formula & space group & functional & cell volume (12 atoms) [Å³] \\
\hline
NbMoW$_{4}$CN$_{5}$ & Pm & r2SCAN+rVV10 & 123.0 \\